Calculated properties

Formula	Symmetry	Case	Method	Remark	Result
monoclinic TlPaGeO5	C2/c	-	r²SCAN shifted to the HSE06 gap	-	refractive index extrapolated to infinite wavelength 1.96; high-frequency dielectric constant ε∞ 3.86; optical constant n at 589 nm 2.01; long-wavelength refractive-index anisotropy 0.031; birefringence (λ = 589 nm) 0.032; reciprocal dispersive power 31
tetragonal La2CuZnAs2O2	P-4m2	at 600 kelvin	r²SCAN	metallic, and in good metals electrons carry most of the heat; the lattice part leaves out scattering by electrons, so may be too high	intragrain lattice thermal conductivity along a for a grain size of 100 nm 2.6 W/(m·K); intragranular κ_lat along the b axis (grain size 100 nm) 2.6 W/(m·K); single-grain lattice thermal conductivity κl (c axis, 100 nm grain) 0.63 W/(m·K)
hexagonal LaYZn2Ge2	P63/mmc	-	r²SCAN	-	principal EFG component Vzz at the Zn site 1.81 ×10²¹ V/m²; electric field gradient asymmetry η at the zinc nucleus 0.00; magnitude of CQ(Zn) 5.35 MHz; highest NQR transition frequency for Zn 1.60 MHz; principal EFG component Vzz at the Ge site -3.57 ×10²¹ V/m²; electric field gradient asymmetry η at the germanium nucleus 0.00
cubic ZnS (110)/TiO2 (101) [I41/amd] stack	-	-	r²SCAN+rVV10 with HSE06 band edges	-	VBM of ZnS relative to TiO2 2.08 eV; CBM of ZnS relative to TiO2 1.89 eV
triclinic stannic iodate	P-1	Cr atom occupying a Sn lattice site (CrSn)	r²SCAN+rVV10 with HSE06 band edges	-	zero-phonon energy for electron capture at a centre of charge 0 2.59 eV; E_rel (e⁻ capture at q = 0) 0.77 eV; mean phonon energy of the q → q − 1 electron-capture transition with q = 0 82 meV; lower limit of the Huang-Rhys parameter for electron capture at q = 0 9.5; classical barrier for electron capture by multiphonon emission at a center of charge 0 1.07 eV; vertical emission energy for radiative electron capture by the 0 state 1.82 eV
HfPt2Zn	Pmmn	-	r²SCAN	-	modulus of rigidity (G) 64 GPa; modulus of elasticity 172 GPa
CdI2-type YbI2	P-3m1	temperature: 300	r²SCAN+rVV10	-	r2SCAN Boltzmann-transport lattice thermal conductivity κl along the best-conducting direction at 300 K 2.51 W/(m·K); isotope-pure κph at T = 300 K, averaged over directions (BTE, r2SCAN) 1.88 W/(m·K); four-phonon contribution to the total scattering rate of heat-carrying phonons at 300 K (BTE, r2SCAN) 13.0 %; Λ at κ_cum/κL = 0.5 (r2SCAN phonon BTE, 300 K) 25.9 nm; BTE-calculated LTC along the a axis at 300 K using r2SCAN 2.51 W/(m·K); component of the lattice thermal conductivity tensor along b at 300 K (DFT-r2SCAN, BTE) 2.51 W/(m·K)
trigonal La3LuO6	P3m1	uniaxial strain ∥ [0001]: +3.6%, transverse dimensions constant	HSE06	-	calculated minimum direct band gap 5.487 eV
orthorhombic La4CoO8	Cmmm	-	r²SCAN+U shifted to the HSE06 gap	-	refractive index at 589 nm for light polarized along a 2.34; nb(589 nm) 2.44; refractive index for 589 nm light polarised parallel to the c-axis 2.33
Ge3Se4	C2/m	(110) surface, 14.3 Å film	OFR2	doubtful: it includes the strain energy of another functional's geometry	surface energy 0.2 J m-2
monoclinic Rb4ThO4	C2/m	at 300 kelvin	r²SCAN	-	phonon thermal conductivity (κph) 2.5 W/(m·K); phonon thermal conductivity of the isotopically pure crystal 2.5 W/(m·K); κL at 100 nm grain size 1.9 W/(m·K); lattice thermal diffusivity αL 1.5 mm²/s; CV 1.65 MJ/(m³ K); heat-capacity-weighted anharmonic linewidth-to-frequency ratio in percent 3.6
monoclinic niobium(IV) chloride	C2/m	at 600 kelvin	r²SCAN+rVV10	-	size of cubic forces relative to harmonic forces in per cent for classical thermal motion 24; four-phonon percentage of the total scattering rate of heat-carrying phonons 31; Wigner coherence term as a percentage of total κL 15
monoclinic C2H7CuNO6P2	P21/c	-	r²SCAN+rVV10	-	formation energy from the elements -1.0 eV atom⁻¹
monoclinic KBaYSi2O7	P21/c	K vacancy defect (VK)	r²SCAN with HSE06 band edges	further charges may be stable	number of unpaired electrons per defect of charge 0 1; number of unpaired electrons per defect of charge -1 0.00
orthorhombic CsHoZnTe3	Cmcm	Mn atom occupying a Zn lattice site (MnZn), growth conditions most conducive to defect formation	r²SCAN+rVV10 with HSE06 band edges	-	energy of formation for net charge -1 with the electron chemical potential at the VBM 1.87 eV
tetragonal La2CoGa10	I4/mmm	-	r²SCAN	-	atomic volume 19 Å3/atom
InTa(PO4)2(SO4)	Cc	-	r²SCAN	-	hole eff. mass (3° from c) 10 m_e
tetragonal Au5Cu3	P4/mmm	Ag atom occupying a Cu lattice site (AgCu) (site 1 of 2), 8.33% Ag doping	PBEsol	-	density of states N(E) averaged over approximately EF ± 0.4 eV 0.290 states/eV per atom
Fm-3m GeTe(111) on C2/m AlNbO4(001), fit 2	-	-	r²SCAN+rVV10 with HSE06 band edges	-	VBM of GeTe relative to AlNbO4 3.88 eV; CBM of GeTe relative to AlNbO4 -0.956 eV
CaWO4 (001)/4H SiC (11-20) stack	-	-	r²SCAN+rVV10 with HSE06 band edges	-	VBM of CaWO4 relative to SiC -2.75 eV; CBM of CaWO4 relative to SiC -0.31 eV
SrMgSn	Pnma	holes	HSE06 + SOC	-	peak thermoelectric power factor per relaxation time at 300 K 2.9 ×10¹⁰ W/(m K² s); peak thermoelectric power factor per relaxation time at 600 K 8.9 ×10¹⁰ W/(m K² s); peak thermoelectric power factor per relaxation time at 900 K 17 ×10¹⁰ W/(m K² s)
orthorhombic NaCdZn2F7	Imma	-	r²SCAN	-	CBM effective mass 0.51 m_e
hexagonal BaMg2Pt3	P6/mmm	-	r²SCAN	-	minimum magnesium–platinum bond distance d_min 2.67 Å; minimum barium–magnesium bond distance d_min 3.35 Å
NaCe2Br6	P-31m	-	r²SCAN+U	-	CBM effective mass 14.00 m_e